[DFT-r2SCAN] SnZr7O16 (P1): magnetization M = 0.0 μB per atom
[DFT-r2SCAN] BaCoOS (Cmcm): magnetization M = 0.0 μB per atom
[DFT-r2SCAN] Ba6Rh2Pt (P-31m): magnetization M = 0.1 μB per atom
[DFT-r2SCAN] L12 Ni3Cr: magnetization M = 0.6 μB per atom
[DFT-r2SCAN] Ni7Rh (Fm-3m), -0.8% biaxial strain in the (001) plane: magnetization M = 0.8 μB per atom
[DFT-r2SCAN] Eu2B5O9(OH)·H2O (P1): magnetization M = 0.7 μB per atom
[r2SCAN+U+rVV10] alpha-copper gallium oxide: magnetization M = 0.0 μB per atom
[HSEsol] MgBe2Te3 (Cc): magnetization M = 0.0 μB per atom
[PBEsol+SOC] AgNi4 (R-3m), on the lattice of Pd4Ag: magnetization M = 0.5 μB per atom
[DFT-r2SCAN] Pt4Ni5 (I4/mmm): magnetization M = 0.6 μB per atom
[DFT-r2SCAN] Y2Cu2Ga (Immm): magnetization M = 0.1 μB per atom
[DFT-PBEsol] V4IrNi3 (R-3m), at 6 GPa: magnetization M = 0.1 μB per atom
[r2SCAN+U] calcium chromite (Pmmn): magnetization M = 0.0 μB per atom
[DFT-r2SCAN] V3GeS8 (Immm): magnetization M = 0.3 μB per atom
[DFT-r2SCAN] Fe2MoTa3 (P4/mmm): magnetization M = 0.0 μB per atom
[HSE06+D3] TeSe2 (P-3m1): magnetization M = 0.0 μB per atom
[DFT-HSE06] ScNa3Br6 (P21/c): magnetization M = 0.0 μB per atom
[DFT-r2SCAN] Sc5CoZn4 (P4/mmm): magnetization M = 0.0 μB per atom
[PBEsol+SOC] NiPt3 (Pmmm): magnetization M = 0.2 μB per atom
[HSEsol] Ti7Ba16SiSe32 (Cm): magnetization M = 0.0 μB per atom
[DFT-r2SCAN] AgCoZr2 (P4/mmm): magnetization M = 0.0 μB per atom
[HSE06+D3] NdTlO3 (R-3) (remark: 4f moments left out): magnetization M = 0.0 μB per atom
[r2SCAN+rVV10] ThCe3K4Se8 (R-3m): magnetization M = 0.2 μB per atom
[r2SCAN+rVV10] GaZnAsS (Pmm2): magnetization M = 0.0 μB per atom